Calculated properties

Formula  Symmetry  Method  Remark  Result
Al2Au6Mn  C2/m  r²SCAN  -  crystallographic density Dx 14.4 g/cm³
SiO2-Na2O-Al2O3 glass (molar ratio 83:11.1:5.8)  -  r2SCAN+rVV10  a learned potential made the glass; the cells have voids  mass density ρm 2.27 g/cm³
Pt4Ni3Co  I4/mmm  r²SCAN  -  crystallographic density Dx 16 g/cm³
Sn6Ge  P42/ncm  r²SCAN  -  crystallographic density Dx 5.51 g/cm³; decomposition energy ΔEd (compound minus competing phases) 63 meV per atom; E_coh 3.29 eV atom⁻¹
SiO2-Al2O3 glass (molar ratio 84.4:15.6)  -  r2SCAN+rVV10  a learned potential made the glass  dens. 2.392 g/cm³; elastic modulus (E) 75.874 GPa; ⟨CN_cation⟩ 4.023; bond length averaged over all bonds 1.658 Å; E_form -2.997 eV atom⁻¹
Hf2ZrC2N  P4/nmm  PBEsol  -  crystallographic density Dx 11.12 g/cm³; decomposition energy ΔEd (compound minus competing phases) 12 meV per atom; density of states at the Fermi level 0.21 per eV per atom
CSi3  Pmmn  r²SCAN  -  crystallographic density Dx 2.697 g/cm³; mean nearest-neighbor separation 1.929 Å; unit cell dimension a 3.419 Å; lattice parameter b 7.004 Å; c 4.949 Å; average distance between C and its 4 nearest neighbours 1.953 Å
Te39As29Ge22Sb10 glass  -  r2SCAN+rVV10  a learned potential made the glass  dens. 5.389 g/cm³; elastic modulus (E) 26.192 GPa; ⟨CN⟩ 2.877; bond length averaged over all bonds 2.636 Å; E_form 0.067 eV atom⁻¹
amorphous Ge15Te55S24Se6  -  r2SCAN+rVV10  a learned potential made the glass  dens. 4.739 g/cm³; elastic modulus (E) 17.427 GPa; ⟨CN⟩ 2.380; bond length averaged over all bonds 2.537 Å; E_form -0.042 eV atom⁻¹
AlMn2Ge2  C2/m  r²SCAN  -  crystallographic density Dx 5.81 g/cm³; decomposition energy ΔEd (compound minus competing phases) 109 meV per atom; E_coh 3.64 eV atom⁻¹; density of states at the Fermi level 0.35 per eV per atom
InSiPS2  Cc  r2SCAN+rVV10  -  crystallographic density Dx 3.47 g/cm³; decomposition energy ΔEd (compound minus competing phases) 76 meV per atom; E_coh 3.95 eV atom⁻¹
BeCP2  I-42d  r²SCAN  -  crystallographic density Dx 2.83 g/cm³; decomposition energy ΔEd (compound minus competing phases) 321 meV per atom; E_coh 4.53 eV atom⁻¹
Al2O3-ZrO2 glass (molar ratio 85.2:14.8)  -  r2SCAN+rVV10  a learned potential made the glass  dens. 3.436 g/cm³; elastic modulus (E) 158.120 GPa; ⟨CN_cation⟩ 4.800; bond length averaged over all bonds 1.853 Å; E_form -3.260 eV atom⁻¹
Sn3Ru6TaZr2  Cmmm  r²SCAN  -  crystallographic density Dx 11.04 g/cm³; mean nearest-neighbor separation 2.742 Å; unit cell dimension a 4.606 Å; lattice parameter b 13.92 Å; c 6.226 Å; mean first-shell distance at the Sn site 2.933 Å
ZnGe2F6  C2/c  r2SCAN+rVV10  elastically unstable  crystallographic density Dx 3.54 g/cm³
Co3CuAl3  R3m  r²SCAN  -  crystallographic density Dx 6.011 g/cm³; mean nearest-neighbor separation 2.510 Å; unit cell dimension a 2.678 Å; c 42.87 Å; Co-site bond length averaged over the 12 nearest neighbours 2.581 Å